r²SCAN gives the (11-20) surface of Co2AgCu (R3m) (5.2 Å film) a theoretical energy gap of 0.00 eV.

PET-OMAD-S (machine-learned potential) predicts that MoN$_{2}$Ti$_{2}$V (Imm2) has a B$_{0}$ of 198 GPa.

r2SCAN + spin-orbit coupling predicts that rhombohedral bismuth ferrite has a MAE per unit volume of -0.060 MJ/m³ and a MAE of -0.024 meV per magnetic atom.

r²SCAN predicts that NiPt$_{5}$Zn$_{6}$ (P2/m) has an imaginary part of the interband dielectric function at 3 eV of 11 and an imaginary part of the interband dielectric function at 5 eV of 6.8.